Calculated properties

Pd2Ni5 [Ibam, #72] by r²SCAN → unit cell volume 340.8 Å³, number of atoms in the cell 28
CoPt5Cu6 [P-62m] by r²SCAN (remark: doubtful) → cell volume V 160.1 Å³, number of formula units Z 1
CoPd [C2/m, #12] by MACE-MPA-0 (machine-learned potential) → unit cell volume (8 atoms) 107.4 Å³
SiSn [P-6m2, #187] by PET-MAD-S 1.6 (machine-learned potential) → cell volume V 109.3 Å³, number of formula units Z 2
RuMgAs [P4/nmm, #129] by MACE-MPA-0 (machine-learned potential) → volume of the unit cell 103.4 Å³, number of formula units Z 2
Ru2RhAl4 [R-3m] by N12 (remark: doubtful: the cell isn't fully relaxed) → volume of the unit cell (hexagonal axes) 303.0 Å³, number of atoms in the cell 21
Bi2Rh2Y [Pmmn, #59] by PET-MAD-S 1.6 (machine-learned potential) → unit cell volume 225.2 Å³, number of atoms in the cell 10, volume per atom 22.52 Å³
RbScO2 [P63/mmc] by r²SCAN → unit cell volume 116.9 Å³, number of atoms in the cell 8
Te-I by r²SCAN → unit cell volume 109.3 Å³, number of atoms in the cell 3
ZrHfO4 [Pc, #7] by r²SCAN → conventional cell volume 135.1 Å³, number of atoms in the cell 12, volume per atom 11.26 Å³
Gd2Mg3Au5 [I4/m] by GGA-PBE → unit-cell volume 832.8 Å³, number of atoms in the cell 40
Ni2PtCo3 [P3m1, #156] by r²SCAN → cell volume V (Z = 1) 70.27 Å³
W4SeS3Te4 [Cm, #8] by PET-OMAD-S+D3(BJ) (machine-learned potential) → cell volume 491.4 Å³, number of formula units Z 2
NbTi5 [Cmmm, #65] by PET-OMat-S (machine-learned potential) → cell volume 209.0 Å³, number of formula units Z 2, volume per atom 17.42 Å³
NbGaO4 [F-43m, #216] by BEEF-vdW → unit cell volume 616.0 Å³, number of atoms in the cell 24, volume per atom 25.67 Å³
Sn3MgO4 [P4mm, #99] by rev-vdW-DF2 → unit cell volume (8 atoms) 143.4 Å³